With DFT-r2SCAN, we obtain for Zr2Mn3Al9 in Cmcm a magnetization M of 0.0 μ_B/atom.

With r²SCAN+rVV10, we obtain for Cm2GeCl2 in P-3m1 an occupation number n_6d per Cm atom of 1.8, an occupation number n_5f per Cm atom of 7.1, a center of gravity of occupied Cm 5f states relative to the valence band edge E_v of -3.40 eV, a Ge 4s orbital occupancy per atom of 1.3, a mean energy of the filled germanium 4s states measured from the valence band edge of -7.58 eV and a Ge 4p orbital occupancy per atom of 3.1.

With r²SCAN+rVV10, we obtain for Sr2AgAu4Sb3 in P-4m2 a Sb 5p orbital occupancy per atom of 4.1 and an antimony 5p band centre (filled states only, Fermi level at zero) of -3.60 eV.

With DFT-HSE06, we obtain for Ba(VO)2(AsO4)2 in Cc a theoretical band gap of 3.8 eV.

Calculations on hole carriers in AlSiTe3 in P-31m with r²SCAN + spin-orbit coupling (remark: The undoped crystal's own electrons and holes change the coefficient by 10 μV/K or more up to 10¹⁸ per cm³ at 900 K, and the second set's often at heavier doping and lower temperature too. Those values hang on the gap, and on giving electrons and holes the same relaxation time. r2SCAN usually makes a gap too narrow. HSE06 gives these bands a gap of 1.47 eV) yield a 900 K Seebeck coefficient when doped to 1e+18 carriers per cubic centimeter of 709 μV K⁻¹, a 900 K Seebeck coefficient when doped to 1e+19 carriers per cubic centimeter of 536 μV K⁻¹, a 900 K Seebeck coefficient when doped to 1e+20 carriers per cubic centimeter of 344 μV K⁻¹ and a 900 K Seebeck coefficient when doped to 1e+21 carriers per cubic centimeter of 175 μV K⁻¹.

Calculations on AlPTe3Se in P1 with DFT-PBEsol yield a min. optical phonon freq. at Γ (imag. as negative) of 38.32 1/cm.

With rVV10, we obtain for C5H3BrN2O2 in P1 (at 4 GPa) (remark: doubtful) a hole conductivity effective mass (directional harmonic mean) of 1.527 m_e.

Calculations on In4SiO8 in C2/m with MACE-MPA-0 (machine-learned potential) yield a B_0 of 97 GPa.

With r²SCAN shifted to the HSE06 gap, we obtain for AgSb2O6 in C2/m a theoretical absorption onset relative to the band gap of 0.44 eV, a photon energy at which the direct absorption coefficient reaches 10 μm⁻¹ of 2.06 eV and a limiting efficiency of a 0.5-micrometre-thick solar cell based on the direct absorption spectrum of 18.4 %.

Calculations on Ta2PtSe4S2 in C2/m with r²SCAN+rVV10 yield a sulfur 3p band centre (filled states only, Fermi level at zero) of -3.89 eV.

With DFT-r2SCAN, we obtain for CaMg2SbN in P4/mmm (at 600 K) a κ_L along a of 2.9 W/(m·K), a lattice thermal conductivity κ_l in the b direction of 2.9 W/(m·K) and a lattice thermal conductivity along the c axis of 2.0 W/(m·K).

Calculations on NaAlS2 in P-4m2 with GAM yield a modulus of rigidity (Hill average) of 13.58 GPa, an E_VRH of 37.04 GPa, a C11 of 100.0 GPa, a C12 of 7.35 GPa and a C13 of 29.25 GPa.

Calculations on MnCo3 in I4/mmm with DFT-r2SCAN yield an ε_2^inter(0.5 eV) of 58, an ε_2^inter(0.75 eV) of 51, an ε_2^inter(1 eV) of 41, an ε_2^inter(1.25 eV) of 31, an ε_2^inter(1.5 eV) of 28 and an ε_2^inter(2 eV) of 21.

Calculations on InAl7As8 in Pmm2 with PBEsol+D3(BJ) (remark: doubtful) yield an effective mass of electrons of 0.43 m_e.

With DFT-r2SCAN, we obtain for Ca4AsS2Cl in I4/mmm a hole effective mass m_h* in the (001) plane of 0.60 m_e and a hole mass parallel to the c-axis of 1.0 m_e.

With DD-RSH-CAM, we obtain for H at an interstitial site in WMoSe4 in P-6m2 a trap level E_t − E_v (1+/0) of 1.35 eV and a trap depth E_c − E_t (1+/0) of 0.06 eV.